Simulation summary

## tetragonal Ru2Al3 (I4/mmm)
PET-MAD-S 1.6 (machine-learned potential) results
average volume per atom: 13.6 Å3/atom

## tetragonal Sr2Mn5As4F2 (P-4m2)
r2SCAN results
average volume per atom: 19.9 Å3/atom

## tetragonal Cs2TlNbTe4 (I-42d)
r2SCAN+rVV10 results
average volume per atom: 45.8 Å3/atom

## rhombohedral CoF4 (cobalt tetrafluoride) (R-3)
r2SCAN+U results
average volume per atom: 13.0 Å3/atom